First-principles data

When SbSe3 in #123 is calculated with PBEsol, the unit-cell volume (Z = 1) is 94.31 Å³ and the volume per atom is 23.58 Å³.

When Sn2ScTaO6 in #225 is calculated with MACE-MPA-0 (machine-learned potential), the volume of the unit cell is 545.9 Å³, the number of atoms in the cell is 40 and the volume per atom is 13.65 Å³.

When SrPbI2F2 in #129 is calculated with HSE06+D3, the unit cell volume is 302.8 Å³ and the number of atoms in the cell is 12.

When Rb2S3 in #36 is calculated with PBE, the cell volume V is 643.2 Å³ and the number of atoms in the cell is 20.

When Mg2AlB2 in #65 is calculated with r2SCAN, the volume of the unit cell is 129.2 Å³, the number of atoms in the cell is 10 and the volume per atom is 12.92 Å³.

When YCrO3 in Pnma is calculated with PET-OMat-S (machine-learned potential) (remark: not the ground state), the unit cell volume is 227.6 Å³ and the number of atoms in the cell is 20.

When AuGaS2 in I-42d is calculated with r2SCAN (remark: doubtful: two programs disagree under PBEsol), the conventional cell volume is 338.0 Å³ and the number of formula units Z is 4.

When Mn2CoNi in #10 is calculated with PBEsol, the volume of the unit cell (Z = 1) is 40.68 Å³.

When ordered Si0.4Ge0.6 in #74 is calculated with LDA, the unit cell volume is 416.6 Å³ and the number of atoms in the cell is 20.

When Na3InI5Cl in #1 is calculated with PBEsol, the volume of the conventional unit cell (Z = 1) is 350.4 Å³.

When Y8Si in #63 is calculated with r2SCAN, the conventional cell volume (Z = 4) is 1135 Å³.

When RuNi2Cu2 in #166 is calculated with SevenNet-0 (machine-learned potential), the unit-cell volume (hexagonal axes) is 181.6 Å³, the number of formula units Z is 3 and the volume per atom is 12.11 Å³.

We ran r2SCAN+rVV10 on ordered Rb0.5K0.5ScBr4 in #148 and found that its unit cell volume (hexagonal axes, 36 atoms) is 1308 Å³.

When LuScO3 in Cmcm is calculated with HSE06, the unit cell volume (20 atoms) is 230.8 Å³.

When orthorhombic Sb2Se3 is calculated with PET-OMat (a learned potential that was trained on PBE), at its own relaxed structure and not DFT's, the cell volume is 594.4 Å³ and the number of formula units Z is 4.

We ran LDA on HfNb2N in P4/nmm and found that its cell volume (8 atoms) is 115.1 Å³.